CAM-B3LYP run on MgMn2Cl6 (space group C2/m) (remark: not the ground state) finished: largest spin moment on one atom = 4.562 μB